Simulation summary

Hg2 S4 Si1 (I-42m) by hybrid DFT (HSE06) -> volume of the conventional unit cell (14 atoms) 350.0 Å³
C1 La3 Te1 (P21/m) by r2SCAN+rVV10 -> cell volume V (10 atoms) 298.8 Å³
PtSe2 (platinum diselenide) (R-3m) by rev-vdW-DF2 -> volume of the unit cell (hexagonal axes) 389.7 Å³, number of formula units Z 6
LiAg2TaSe4 (C2) by DFT (PBEsol) -> unit cell volume 810.2 Å³, number of formula units Z 4
tetragonal LaBiOS2 by r2SCAN+rVV10 -> volume of the unit cell (Z = 2) 227.1 Å³, volume per atom 22.71 Å³
Al2 S1 Se2 (Cm) by DFT (r2SCAN) -> conventional cell volume (Z = 2) 241.3 Å³, volume per atom 24.13 Å³
B16 Cu16 Pd1 S16 Se15 (P1) by r2SCANh -> conventional cell volume 983.7 Å³, number of atoms in the cell 64
C1 Ge5 Sn2 (Cmm2) by OFR2 -> cell volume 352.7 Å³, number of atoms in the cell 16
Na2Fe(CO3)(PO4) (P21/m) by r2SCAN+U -> unit cell volume 300.5 Å³, number of atoms in the cell 24
YH3 (yttrium trihydride) (Pm-3m) by PET-OMat-S (machine-learned potential) -> unit-cell volume 77.20 Å³, number of atoms in the cell 4
C28H14Cl2N4 (P-1) by rVV10 -> cell volume 510.3 Å³, number of formula units Z 1
Co2 In1 Lu6 (Immm) by DFT (PBE) -> unit cell volume (Z = 4) 843.5 Å³, volume per atom 23.43 Å³